First-principles data

According to r²SCAN+rVV10, Te50Ge32Se13S5 glass (remark: a learned potential made the glass) has a phonon contribution to the entropy at 300 K of 5.36 k_B per atom and a zero-point vibrational energy of 23.3 meV/atom. At the r²SCAN+rVV10 level, TiO2-Bi2O3 glass (molar ratio 95.3:4.7) (remark: a learned potential made the glass) shows a phonon contribution to the entropy at 300 K of 2.16 k_B per atom and a zero-point vibrational energy of 72.5 meV/atom. At the r²SCAN+rVV10 level, Se41As29Ge19Si11 glass (remark: a learned potential made the glass) shows a phonon contribution to the entropy at 300 K of 4.43 k_B per atom and a zero-point vibrational energy of 32.2 meV/atom. According to r²SCAN+rVV10, amorphous As7Ge7S43Te43 (remark: a learned potential made the glass) has a phonon contribution to the entropy at 300 K of 4.92 k_B per atom and a zero-point vibrational energy of 29.7 meV/atom. According to r²SCAN+rVV10, SiO2-BaO-B2O3 glass (molar ratio 43.9:40.5:15.6) (remark: a learned potential made the glass) has a phonon contribution to the entropy at 300 K of 2.32 k_B per atom and a zero-point vibrational energy of 92.4 meV/atom. According to r²SCAN+rVV10, amorphous SiO2 (remark: a learned potential made the glass) has a phonon contribution to the entropy at 300 K of 1.66 k_B per atom and a zero-point vibrational energy of 105 meV/atom. According to r²SCAN+rVV10, amorphous Sn52Zn48 oxide (remark: a learned potential made the glass) has a phonon contribution to the entropy at 300 K of 2.56 k_B per atom and a zero-point vibrational energy of 64.2 meV/atom. According to r²SCAN+rVV10, HfO2-La2O3 glass (molar ratio 78:22) (remark: a learned potential made the glass) has a phonon contribution to the entropy at 300 K of 2.71 k_B per atom and a zero-point vibrational energy of 61.0 meV/atom. According to r²SCAN+rVV10, GeO2-Nb2O5-Ta2O5-HfO2 glass (molar ratio 40:17.3:16:26.7) (remark: a learned potential made the glass) has a phonon contribution to the entropy at 300 K of 2.37 k_B per atom and a zero-point vibrational energy of 73.3 meV/atom. According to r²SCAN+rVV10, Se54Te25Si15Ge6 glass (remark: a learned potential made the glass) has a phonon contribution to the entropy at 300 K of 4.96 k_B per atom and a zero-point vibrational energy of 30.0 meV/atom. According to r²SCAN+rVV10, SnO2-In2O3-SiO2-WO3 glass (molar ratio 63.6:13.6:13.6:9.1) (remark: a learned potential made the glass) has a phonon contribution to the entropy at 300 K of 2.39 k_B per atom and a zero-point vibrational energy of 72.1 meV/atom. At the r²SCAN level, Fe59P23Si18 glass (remark: a learned potential made the glass) shows a phonon contribution to the entropy at 300 K of 3.08 k_B per atom and a zero-point vibrational energy of 45.5 meV/atom. At the r²SCAN+rVV10 level, ZrO2-HfO2-TiO2-La2O3 glass (molar ratio 40.4:29.5:20.8:9.3) (remark: a learned potential made the glass) shows a phonon contribution to the entropy at 300 K of 2.41 k_B per atom and a zero-point vibrational energy of 66.7 meV/atom. At the r²SCAN+rVV10 level, SiO2-Al2O3-ZnO-BaO glass (molar ratio 50.8:13:23.7:12.4) (remark: a learned potential made the glass) shows a phonon contribution to the entropy at 300 K of 2.10 k_B per atom and a zero-point vibrational energy of 88.4 meV/atom. According to r²SCAN, glassy W70B17Si13 (remark: a learned potential made the glass) has a phonon contribution to the entropy at 300 K of 3.61 k_B per atom and a zero-point vibrational energy of 44.0 meV/atom. At the r²SCAN+rVV10 level, C48B26N26 glass (ρ = 3.254 g/cm³) (remark: a learned potential made the glass; the glass is under strong stress) shows a phonon contribution to the entropy at 300 K of 0.522 k_B per atom and a zero-point vibrational energy of 162 meV/atom.